[PET-MAD-S 1.6 (machine-learned potential)] Ge2 Ru1 Sn3 Y3 (#189): unit cell volume = 200.2 Å³, number of atoms in the cell = 9
[DFT (PBEsol)] Cr1 Ni2 (#63): unit cell volume = 126.1 Å³, number of formula units Z = 4
[r²SCAN+rVV10] Nb2 O8 Zn1 Zr1 (#3): unit cell volume = 138.5 Å³, number of atoms in the cell = 12
[PW91] Li9 Si4 (#194): unit cell volume = 396.4 Å³, number of atoms in the cell = 26
[r2SCAN meta-GGA] hexagonal WC (#187): unit cell volume = 20.82 Å³, number of atoms in the cell = 2, volume per atom = 10.41 Å³
[r2SCAN meta-GGA] Nb1 Ru1 Ta2 (#123): unit cell volume = 67.20 Å³, number of atoms in the cell = 4, volume per atom = 16.80 Å³
[DFT (PBEsol)] Al2 La1 O6 Sc1 (#123): unit cell volume (Z = 1) = 101.5 Å³
[r2SCAN meta-GGA] Al2 Fe1 Ru1 (#10): unit cell volume (Z = 2) = 104.2 Å³, volume per atom = 13.03 Å³